First-principles data

Compound	Space group	Theory	Remark	Result
ordered Cs0.5K0.5Os2O6	I-4m2	r2SCAN	-	cell volume V (36 atoms) 516.5 Å³
w-BAs	-	GFN1-xTB (tight binding)	-	unit cell volume 52.26 Å³; number of atoms in the cell 4; volume per atom 13.07 Å³
B5As2Sb3	Imm2	GAM	-	unit cell volume (20 atoms) 324.5 Å³
MgB2Se2S2	Cm	LDA	-	unit-cell volume (14 atoms) 247.2 Å³
CuAl8	I4/mmm	r2SCAN	-	unit cell volume 276.5 Å³; number of formula units Z 2
Hf3GeB4	R-3m	r2SCAN	-	unit cell volume (hexagonal axes) 291.1 Å³; number of atoms in the cell 24
RbAgVF6	Imma	PBE+U	-	unit-cell volume 616.7 Å³; number of atoms in the cell 36; volume per atom 17.13 Å³
epsilon-Fe	-	EAM (force field)	-	cell volume 24.66 Å³; number of atoms in the cell 2
Mg7Pd	C2/m	r2SCAN	-	unit cell volume 325.4 Å³; number of atoms in the cell 16
Hf2ZrVN4	P4mm	PET-OMat-S (machine-learned potential)	not the ground state	unit cell volume (8 atoms) 90.18 Å³
ordered BeZn0.5Cd0.5Se2	Pm	MACE-MPA-0 (machine-learned potential)	-	volume of the unit cell (8 atoms) 173.6 Å³; volume per atom 21.70 Å³
monoclinic ZrO2	P21/c	MACE-MPA-0 (machine-learned potential)	-	conventional cell volume 147.7 Å³; number of atoms in the cell 12; volume per atom 12.31 Å³
C2H9N4O4P	Cc	r2SCAN+D4	-	cell volume V (Z = 4) 712.2 Å³; volume per atom 8.903 Å³
RbCON4H	P-1	r2SCAN	-	volume of the unit cell (Z = 2) 224.0 Å³
In2ZrF6	P-3m1	HSE06+D3	-	volume of the unit cell (Z = 1) 189.2 Å³; volume per atom 21.02 Å³
CaH4CdO4	P2/m	PBE+D3(BJ)	-	cell volume (10 atoms) 103.2 Å³
La6As3P	Cm	HSE06	-	unit cell volume 667.3 Å³; number of atoms in the cell 20
PbGeSi4N8	Pm	r2SCAN	-	unit cell volume 165.3 Å³; number of atoms in the cell 14; volume per atom 11.80 Å³
Nb4NiP	I422	r2SCAN	-	unit-cell volume 187.2 Å³; number of atoms in the cell 12
CaLaMn2O6	P21/m	r2SCAN	-	conventional cell volume (Z = 2) 223.4 Å³
Au2Ag12In5	C2/m	PBEsol	-	unit-cell volume 703.6 Å³; number of atoms in the cell 38
B2 YIn	-	r2SCAN	-	unit cell volume 52.92 Å³; number of formula units Z 1
YAu3P2	Ibam	r2SCAN+rVV10	-	volume of the conventional unit cell 533.3 Å³; number of atoms in the cell 24; volume per atom 22.22 Å³
HfMoV4	F-43m	WC	-	unit-cell volume 357.1 Å³; number of atoms in the cell 24; volume per atom 14.88 Å³
LiNi3Zn2	P-3m1	r2SCAN	-	volume of the conventional unit cell (Z = 1) 67.44 Å³; volume per atom 11.24 Å³
Ru5Ir	R32	SevenNet-l3i5 (machine-learned potential)	-	cell volume V (hexagonal axes) 252.8 Å³; number of formula units Z 3; volume per atom 14.04 Å³
double perovskite NaBa2O6I	-	SevenNet-l3i5 (machine-learned potential)	-	cell volume (Z = 4) 606.0 Å³
AgCu	R-3m	AM05	-	volume of the unit cell (hexagonal axes) 85.02 Å³; number of formula units Z 3; volume per atom 14.17 Å³
Ag3Mg2SbO6	C2/m	r2SCANh	-	volume of the unit cell 307.9 Å³; number of atoms in the cell 24; volume per atom 12.83 Å³
Mg5ZnO6	Cmmm	PBEsol+D3	-	unit cell volume 224.5 Å³; number of formula units Z 2
YTcRu	Imma	r2SCAN	-	cell volume V 216.2 Å³; number of formula units Z 4
Ac2HPO2	Pbcm	r2SCAN+D4	-	unit cell volume 461.5 Å³; number of atoms in the cell 24